DFT results

Calculations on Ni2Pd5 in C2/m with r²SCAN (remark: another spin order may be lower) yield a magnetic moment of 3.66 μB/formula unit.
With HSEsol, we obtain for stibnite Sb2S3 in Pnma a magnetic moment of 0.00 μB/formula unit.
With r²SCAN, we obtain for SrRu2O4 in P42/mmc a magnetic moment of 0.00 μB/formula unit.
Calculations on Rb4LiAg3F12 in Im-3m with r²SCAN yield a magnetic moment of 0.00 μB/formula unit.